Calculated properties

| compound | symmetry | theory | result |
|---|---|---|---|
| tetragonal SrMnCuAs2 | I-4m2, no. 119 | DFT-r2SCAN | interband imaginary permittivity ε″ at 0.5 eV 17; interband imaginary permittivity ε″ at 0.75 eV 17; interband imaginary permittivity ε″ at 1 eV 9.6; interband imaginary permittivity ε″ at 1.25 eV 6.9; interband imaginary permittivity ε″ at 1.5 eV 6.7; interband imaginary permittivity ε″ at 2 eV 6.1 |
| orthorhombic CaNiSn2 | Cmcm, no. 63 | DFT-r2SCAN | interband imaginary permittivity ε″ at 3 eV 15; interband imaginary permittivity ε″ at 5 eV 8.1 |